Computed values

## PtAg4Au3 (C2/m)
r2SCAN meta-GGA results
average Bader charge of Pt: -0.29 e
average Bader charge of Ag: 0.18 e
average Bader charge of Au: -0.15 e

## K2Li2CdF6 (C2/m)
r2SCAN meta-GGA results
r2SCAN band gap without spin-orbit coupling: 5.63 eV

## scheelite-type KIO4, point defect V(K)
HSE06 hybrid DFT results
remark: further charges may be stable
(0/-1) thermodynamic transition level above the valence band edge: 1.36 eV
(0/-1) thermodynamic transition level below the conduction band edge: 3.08 eV

## 1T-Li2NiO2
r2SCAN+U results
K_0: 129 GPa

## SnSb2Te4 (R-3m), electron transport
HSE06 + SOC results
S (600 K, doping 1e+18 cm⁻³): -5 μV/K
S (600 K, doping 1e+19 cm⁻³): -196 μV/K
S (600 K, doping 1e+20 cm⁻³): -112 μV/K

## K4NaAlP2 (Ibam), (010) surface
r2SCAN meta-GGA results
surface formation energy: 0.08 J m⁻²

## ordered Ca3SbAs0.5P0.5 (P2_1/c), point defect C(Sb)
r2SCAN+rVV10 with HSE06 band edges results
remark: further charges may be stable
(+3/+2) thermodynamic transition level above the valence band edge: 0.14 eV
(+3/+2) thermodynamic transition level below the conduction band edge: 1.55 eV
(+2/0) thermodynamic transition level above the valence band edge: 0.53 eV
(+2/0) thermodynamic transition level below the conduction band edge: 1.17 eV
(0/-1) thermodynamic transition level above the valence band edge: 0.93 eV
(0/-1) thermodynamic transition level below the conduction band edge: 0.76 eV

## V2TiS5Te (P3m1)
rVV10 results
C13: 13.56 GPa
C33: 49.23 GPa
C44: 6.44 GPa
highest spin magnetic moment among all atomic sites: 0.789 Bohr magnetons
isotropic Poisson ratio (VRH): 0.305